DFT results

Sc6P3TeSe2 (space group C2/m, no. 12) was studied in r²SCAN+D3(BJ)-ATM+SOC, where its volume of the conventional unit cell equals 482.7 Å³ and its number of atoms in the cell equals 24.
TaCoNiTi (space group F-43m, no. 216) was studied in LDA (remark: doubtful), where its volume of the conventional unit cell (16 atoms) equals 208.9 Å³.
PtO2 (space group Pa-3, no. 205) was studied in mBEEF, where its volume of the conventional unit cell (12 atoms) equals 118.1 Å³.
Mg3NiGe2O8 (space group P-3m1, no. 164) was studied in PBE+U, where its volume of the conventional unit cell (14 atoms) equals 157.4 Å³ and its volume per atom equals 11.24 Å³.
Sr4BiSbBr2 (space group P2_1/m, no. 11) was studied in HSE06, where its volume of the conventional unit cell equals 605.8 Å³ and its number of formula units Z equals 2.
La2MnCoSi2 (space group P-4m2, no. 115) was studied in PBEsol, where its volume of the conventional unit cell equals 115.6 Å³, its number of atoms in the cell equals 6 and its volume per atom equals 19.27 Å³.
BaSb2O6 (space group P4/mmm) was studied in PET-OMAD-S (machine-learned potential), where its volume of the conventional unit cell (Z = 1) equals 128.1 Å³.
L12 Pt3Ga (space group Pm-3m) was studied in mBEEF, where its volume of the conventional unit cell (Z = 1) equals 57.79 Å³.